When triclinic C₁₆H₁₃BF₂O₃ (P1̄) is calculated with r²SCAN+rVV10, the volume of the unit cell is 641.9 Å³ and the number of atoms in the cell is 70.

When orthorhombic Ca₂SnTe₄ (Pnma) is calculated with r²SCAN+rVV10, the volume of the unit cell (Z = 4) is 1042 Å³ and the volume per atom is 37.22 Å³.

When orthorhombic Br₇Rb₃V₂ (Cmmm) is calculated with r²SCAN+U, the volume of the unit cell (24 atoms) is 797.8 Å³.

We ran DFT-PBEsol on TiWCoCu (Pm) and found that its volume of the unit cell is 105.7 Å³, its number of formula units Z is 2 and its volume per atom is 13.21 Å³.

We ran DFT-PBEsol on monoclinic O₉Pb₃SnZr₂ (Pm) and found that its volume of the unit cell is 213.9 Å³ and its number of atoms in the cell is 15.

When tetragonal CdN₂Si (I4̄2d) is calculated with BLYP+D3(BJ), the volume of the unit cell is 192.1 Å³ and the number of formula units Z is 4.

We ran TM on tetragonal Ag₂AuMnS₄ (I4̄2m) and found that its volume of the unit cell is 334.7 Å³ and its number of atoms in the cell is 16.

When Os4Cd3Si3 (C2/m) is calculated with DFT-PBEsol, the volume of the unit cell is 297.0 Å³ and the number of atoms in the cell is 20.